Computed values

Crystal & Space group & Theory & Result \\
\hline
Ta2RuB2 & P4/mbm & r2SCAN & ε2 at 3 eV excluding the intraband (Drude) term 18; ε2 at 5 eV excluding the intraband (Drude) term 12 \\
La8RuSn2 & No. 12 & r2SCAN & ε2 at 3 eV excluding the intraband (Drude) term 15; ε2 at 5 eV excluding the intraband (Drude) term 6.7 \\
Sr2Mg5In5 & Pmmm & r2SCAN & ε2 at 0.5 eV excluding the intraband (Drude) term 85; ε2 at 0.75 eV excluding the intraband (Drude) term 52; ε2 at 1 eV excluding the intraband (Drude) term 41; ε2 at 1.25 eV excluding the intraband (Drude) term 33; ε2 at 1.5 eV excluding the intraband (Drude) term 28; ε2 at 2 eV excluding the intraband (Drude) term 18 \\
NbMoMn4 & No. 216 & r2SCAN & ε2 at 3 eV excluding the intraband (Drude) term 24; ε2 at 5 eV excluding the intraband (Drude) term 11 \\
Pd2Cu3Au & No. 123 & r2SCAN & ε2 at 0.5 eV excluding the intraband (Drude) term 43; ε2 at 0.75 eV excluding the intraband (Drude) term 38; ε2 at 1 eV excluding the intraband (Drude) term 37; ε2 at 1.25 eV excluding the intraband (Drude) term 31; ε2 at 1.5 eV excluding the intraband (Drude) term 25; ε2 at 2 eV excluding the intraband (Drude) term 15 \\
V3Cr2Au & P4/mmm & r2SCAN & ε2 at 3 eV excluding the intraband (Drude) term 25; ε2 at 5 eV excluding the intraband (Drude) term 8.9 \\
WPd12In3 & No. 123 & r2SCAN & ε2 at 0.5 eV excluding the intraband (Drude) term 50; ε2 at 0.75 eV excluding the intraband (Drude) term 54; ε2 at 1 eV excluding the intraband (Drude) term 52; ε2 at 1.25 eV excluding the intraband (Drude) term 49; ε2 at 1.5 eV excluding the intraband (Drude) term 46; ε2 at 2 eV excluding the intraband (Drude) term 26 \\
RhPt5Cu2 & No. 55 & r2SCAN & ε2 at 3 eV excluding the intraband (Drude) term 11; ε2 at 5 eV excluding the intraband (Drude) term 4.5 \\
Zr3AgC & No. 63 & r2SCAN & ε2 at 3 eV excluding the intraband (Drude) term 11; ε2 at 5 eV excluding the intraband (Drude) term 8.4 \\
Li2PtSb & No. 216 & r2SCAN & ε2 at 3 eV excluding the intraband (Drude) term 6.3; ε2 at 5 eV excluding the intraband (Drude) term 9.7 \\
Zr4InC2Sb & P-6m2 & r2SCAN & ε2 at 0.5 eV excluding the intraband (Drude) term 62; ε2 at 0.75 eV excluding the intraband (Drude) term 40; ε2 at 1 eV excluding the intraband (Drude) term 33; ε2 at 1.25 eV excluding the intraband (Drude) term 25; ε2 at 1.5 eV excluding the intraband (Drude) term 21; ε2 at 2 eV excluding the intraband (Drude) term 15 \\
ordered Hf0.5Ti1.5Zn & No. 99 & r2SCAN & ε2 at 0.5 eV excluding the intraband (Drude) term 18; ε2 at 0.75 eV excluding the intraband (Drude) term 20; ε2 at 1 eV excluding the intraband (Drude) term 29; ε2 at 1.25 eV excluding the intraband (Drude) term 26; ε2 at 1.5 eV excluding the intraband (Drude) term 27; ε2 at 2 eV excluding the intraband (Drude) term 28 \\
HfTa3N6 & No. 11 & r2SCAN & ε2 at 3 eV excluding the intraband (Drude) term 9.0; ε2 at 5 eV excluding the intraband (Drude) term 9.2 \\
CrMnB4 & No. 71 & r2SCAN & ε2 at 3 eV excluding the intraband (Drude) term 16; ε2 at 5 eV excluding the intraband (Drude) term 7.3 \\
RhAgZn2 & P4/mmm & r2SCAN & ε2 at 3 eV excluding the intraband (Drude) term 7.1; ε2 at 5 eV excluding the intraband (Drude) term 6.2 \\
Sc2Rh5In & No. 55 & r2SCAN & ε2 at 0.5 eV excluding the intraband (Drude) term 104; ε2 at 0.75 eV excluding the intraband (Drude) term 65; ε2 at 1 eV excluding the intraband (Drude) term 44; ε2 at 1.25 eV excluding the intraband (Drude) term 25; ε2 at 1.5 eV excluding the intraband (Drude) term 20; ε2 at 2 eV excluding the intraband (Drude) term 21 \\